| Formula | Symmetry | Case | Method | Remark | Result |
|---|---|---|---|---|---|
| ScCuCaTe2Se | Cmcm | free holes | HSE06 + SOC | - | thermopower at 900 K for a doping level of 1e+18 cm⁻³ 504 μV K⁻¹; thermopower at 900 K for a doping level of 1e+19 cm⁻³ 388 μV K⁻¹; thermopower at 900 K for a doping level of 1e+20 cm⁻³ 211 μV K⁻¹; thermopower at 900 K for a doping level of 1e+21 cm⁻³ 77 μV K⁻¹ |
| ordered Cs0.5Li0.5Br | P4/nmm | n-type carriers | r2SCAN + SOC | - | thermopower at 900 K for a doping level of 1e+18 cm⁻³ -513 μV K⁻¹; thermopower at 900 K for a doping level of 1e+19 cm⁻³ -317 μV K⁻¹; thermopower at 900 K for a doping level of 1e+20 cm⁻³ -145 μV K⁻¹ |
| PdSeO3 (palladium selenite) | C2/m | free holes | r2SCAN + SOC | The undoped crystal's own electrons and holes change the coefficient by 10 μV/K or more up to 10¹⁸ per cm³ at 600 K and up to 10¹⁹ at 900 K, and the second set's often at heavier doping and lower temperature too. Those values, of which some even have their sign reversed, hang on the gap, and on giving electrons and holes the same relaxation time. r2SCAN usually makes a gap too narrow. HSE06 gives these bands a gap of 2.18 eV | thermopower at 900 K for a doping level of 1e+18 cm⁻³ -98 μV K⁻¹; thermopower at 900 K for a doping level of 1e+19 cm⁻³ 230 μV K⁻¹; thermopower at 900 K for a doping level of 1e+20 cm⁻³ 368 μV K⁻¹; thermopower at 900 K for a doping level of 1e+21 cm⁻³ 181 μV K⁻¹ |
| PtS4F | P-1 | free holes | HSE06 + SOC | - | thermopower at 900 K for a doping level of 1e+18 cm⁻³ 740 μV K⁻¹; thermopower at 900 K for a doping level of 1e+19 cm⁻³ 542 μV K⁻¹; thermopower at 900 K for a doping level of 1e+20 cm⁻³ 346 μV K⁻¹; thermopower at 900 K for a doping level of 1e+21 cm⁻³ 163 μV K⁻¹ |
| alpha-arsenic tritelluride | - | free holes | r2SCAN + SOC | The undoped crystal's own electrons and holes change the coefficient by 10 μV/K or more up to 10¹⁹ per cm³ at 600 K and up to 10²⁰ at 900 K, and the second set's often at heavier doping and lower temperature too. Those values, of which some even have their sign reversed, hang on the gap, and on giving electrons and holes the same relaxation time. r2SCAN usually makes a gap too narrow. HSE06 gives these bands a gap of 0.58 eV | thermopower at 900 K for a doping level of 1e+18 cm⁻³ -109 μV K⁻¹; thermopower at 900 K for a doping level of 1e+19 cm⁻³ 48 μV K⁻¹; thermopower at 900 K for a doping level of 1e+20 cm⁻³ 268 μV K⁻¹; thermopower at 900 K for a doping level of 1e+21 cm⁻³ 127 μV K⁻¹ |
| CdSnSbAs | I212121 | electrons | HSE06 + SOC | - | thermopower at 900 K for a doping level of 1e+18 cm⁻³ -73 μV K⁻¹; thermopower at 900 K for a doping level of 1e+19 cm⁻³ -115 μV K⁻¹ |
| Hg3AsS4Cl | P63mc | free holes | HSE06 + SOC | - | thermopower at 900 K for a doping level of 1e+18 cm⁻³ 734 μV K⁻¹; thermopower at 900 K for a doping level of 1e+19 cm⁻³ 536 μV K⁻¹; thermopower at 900 K for a doping level of 1e+20 cm⁻³ 337 μV K⁻¹; thermopower at 900 K for a doping level of 1e+21 cm⁻³ 135 μV K⁻¹ |
| InB3O6 | C2 | n-type carriers | r2SCAN + SOC | - | thermopower at 900 K for a doping level of 1e+18 cm⁻³ -575 μV K⁻¹; thermopower at 900 K for a doping level of 1e+19 cm⁻³ -378 μV K⁻¹; thermopower at 900 K for a doping level of 1e+20 cm⁻³ -190 μV K⁻¹; thermopower at 900 K for a doping level of 1e+21 cm⁻³ -58 μV K⁻¹ |
| kyawthuite (bismuth antimonate) | - | free holes | r2SCAN + SOC | - | thermopower at 900 K for a doping level of 1e+18 cm⁻³ 813 μV K⁻¹; thermopower at 900 K for a doping level of 1e+19 cm⁻³ 614 μV K⁻¹; thermopower at 900 K for a doping level of 1e+20 cm⁻³ 417 μV K⁻¹; thermopower at 900 K for a doping level of 1e+21 cm⁻³ 226 μV K⁻¹ |
| Ga2Na2GeS6 | Fdd2 | free holes | HSE06 + SOC | - | thermopower at 900 K for a doping level of 1e+18 cm⁻³ 780 μV K⁻¹; thermopower at 900 K for a doping level of 1e+19 cm⁻³ 582 μV K⁻¹; thermopower at 900 K for a doping level of 1e+20 cm⁻³ 385 μV K⁻¹; thermopower at 900 K for a doping level of 1e+21 cm⁻³ 199 μV K⁻¹ |
| LiHoO2 | P21/c | electrons | r2SCAN + SOC | - | thermopower at 900 K for a doping level of 1e+18 cm⁻³ -540 μV K⁻¹; thermopower at 900 K for a doping level of 1e+19 cm⁻³ -343 μV K⁻¹; thermopower at 900 K for a doping level of 1e+20 cm⁻³ -161 μV K⁻¹ |
| KNbO3 (potassium niobium oxide) | Amm2 | free holes | r2SCAN + SOC | - | thermopower at 900 K for a doping level of 1e+18 cm⁻³ 835 μV K⁻¹; thermopower at 900 K for a doping level of 1e+19 cm⁻³ 637 μV K⁻¹; thermopower at 900 K for a doping level of 1e+20 cm⁻³ 439 μV K⁻¹; thermopower at 900 K for a doping level of 1e+21 cm⁻³ 243 μV K⁻¹ |
| AgHg2InS4 | Cm | holes | HSE06 + SOC | - | thermopower at 900 K for a doping level of 1e+18 cm⁻³ 65 μV K⁻¹; thermopower at 900 K for a doping level of 1e+19 cm⁻³ 464 μV K⁻¹; thermopower at 900 K for a doping level of 1e+20 cm⁻³ 288 μV K⁻¹; thermopower at 900 K for a doping level of 1e+21 cm⁻³ 126 μV K⁻¹ |
| molybdenum nickel phosphide (MoNiP8) | P-31c | free holes | r2SCAN + SOC | The undoped crystal's own electrons and holes change the coefficient by 10 μV/K or more up to 10²¹ per cm³ at 300 K, up to 10²¹ at 600 K and up to 10²¹ at 900 K, and the second set's often at heavier doping and lower temperature too. Those values hang on the overlap, and on giving electrons and holes the same relaxation time. r2SCAN can close a real gap. HSE06 gives these bands no gap | thermopower at 900 K for a doping level of 1e+18 cm⁻³ 15 μV K⁻¹; thermopower at 900 K for a doping level of 1e+19 cm⁻³ 15 μV K⁻¹; thermopower at 900 K for a doping level of 1e+20 cm⁻³ 20 μV K⁻¹; thermopower at 900 K for a doping level of 1e+21 cm⁻³ 56 μV K⁻¹ |
| uklonskovite (NaMg(SO4)F·2H2O) | - | free holes | HSE06 + SOC | The holes are so heavy that they may hop rather than move in bands, which the calculation assumes | thermopower at 900 K for a doping level of 1e+18 cm⁻³ 828 μV K⁻¹; thermopower at 900 K for a doping level of 1e+19 cm⁻³ 630 μV K⁻¹; thermopower at 900 K for a doping level of 1e+20 cm⁻³ 431 μV K⁻¹; thermopower at 900 K for a doping level of 1e+21 cm⁻³ 232 μV K⁻¹ |
| RbIn3Cr2O14H6 | R-3m | free holes | HSE06 + SOC | - | thermopower at 900 K for a doping level of 1e+18 cm⁻³ 699 μV K⁻¹; thermopower at 900 K for a doping level of 1e+19 cm⁻³ 501 μV K⁻¹; thermopower at 900 K for a doping level of 1e+20 cm⁻³ 304 μV K⁻¹; thermopower at 900 K for a doping level of 1e+21 cm⁻³ 125 μV K⁻¹ |
| CdBiS2Br | C2/m | n-type carriers | HSE06 + SOC | - | thermopower at 900 K for a doping level of 1e+18 cm⁻³ -653 μV K⁻¹; thermopower at 900 K for a doping level of 1e+19 cm⁻³ -455 μV K⁻¹; thermopower at 900 K for a doping level of 1e+20 cm⁻³ -259 μV K⁻¹; thermopower at 900 K for a doping level of 1e+21 cm⁻³ -67 μV K⁻¹ |
| half-Heusler SnAuHo | - | free holes | r2SCAN + SOC | The undoped crystal's own electrons and holes change the coefficient by 10 μV/K or more up to 10²⁰ per cm³ at 300 K, up to 10²⁰ at 600 K and up to 10²⁰ at 900 K, and the second set's often at heavier doping and lower temperature too. Those values, of which some even have their sign reversed, hang on the overlap, and on giving electrons and holes the same relaxation time. r2SCAN can close a real gap. In the DFT code and without spin-orbit coupling, HSE06 gives these bands a gap of 0.21 eV | thermopower at 900 K for a doping level of 1e+18 cm⁻³ -44 μV K⁻¹; thermopower at 900 K for a doping level of 1e+19 cm⁻³ -38 μV K⁻¹; thermopower at 900 K for a doping level of 1e+20 cm⁻³ 15 μV K⁻¹; thermopower at 900 K for a doping level of 1e+21 cm⁻³ 70 μV K⁻¹ |
| copper magnesium aluminum oxide (CuMg14AlO16) | Pmmm | n-type carriers | r2SCAN + SOC | - | thermopower at 900 K for a doping level of 1e+18 cm⁻³ -511 μV K⁻¹; thermopower at 900 K for a doping level of 1e+19 cm⁻³ -316 μV K⁻¹; thermopower at 900 K for a doping level of 1e+20 cm⁻³ -139 μV K⁻¹ |
| In2Te2Se | I41md | free holes | r2SCAN + SOC | - | thermopower at 900 K for a doping level of 1e+18 cm⁻³ 670 μV K⁻¹; thermopower at 900 K for a doping level of 1e+19 cm⁻³ 474 μV K⁻¹; thermopower at 900 K for a doping level of 1e+20 cm⁻³ 286 μV K⁻¹; thermopower at 900 K for a doping level of 1e+21 cm⁻³ 119 μV K⁻¹ |
| lutetium bismuth oxide (LuBiO2) | R-3m | n-type carriers | r2SCAN + SOC | The undoped crystal's own electrons and holes change the coefficient by 10 μV/K or more up to 10²¹ per cm³ at 300 K, up to 10²¹ at 600 K and up to 10²¹ at 900 K, and the second set's often at heavier doping and lower temperature too. Those values, of which some even have their sign reversed, hang on the overlap, and on giving electrons and holes the same relaxation time. r2SCAN can close a real gap. HSE06 gives these bands no gap | thermopower at 900 K for a doping level of 1e+18 cm⁻³ -2 μV K⁻¹; thermopower at 900 K for a doping level of 1e+19 cm⁻³ -2 μV K⁻¹; thermopower at 900 K for a doping level of 1e+20 cm⁻³ -2 μV K⁻¹; thermopower at 900 K for a doping level of 1e+21 cm⁻³ -1 μV K⁻¹ |
| ordered In0.125Ga0.875N | Cm | free holes | r2SCAN + SOC | - | thermopower at 900 K for a doping level of 1e+18 cm⁻³ 773 μV K⁻¹; thermopower at 900 K for a doping level of 1e+19 cm⁻³ 575 μV K⁻¹; thermopower at 900 K for a doping level of 1e+20 cm⁻³ 378 μV K⁻¹; thermopower at 900 K for a doping level of 1e+21 cm⁻³ 190 μV K⁻¹ |
| orthorhombic tin(II) sulfide | Pnma | free holes | HSE06 + SOC | - | thermopower at 900 K for a doping level of 1e+18 cm⁻³ 637 μV K⁻¹; thermopower at 900 K for a doping level of 1e+19 cm⁻³ 448 μV K⁻¹; thermopower at 900 K for a doping level of 1e+20 cm⁻³ 254 μV K⁻¹; thermopower at 900 K for a doping level of 1e+21 cm⁻³ 96 μV K⁻¹ |
| defect chalcopyrite zinc aluminum selenide | - | n-type carriers | r2SCAN + SOC | - | thermopower at 900 K for a doping level of 1e+18 cm⁻³ -472 μV K⁻¹; thermopower at 900 K for a doping level of 1e+19 cm⁻³ -282 μV K⁻¹; thermopower at 900 K for a doping level of 1e+20 cm⁻³ -151 μV K⁻¹ |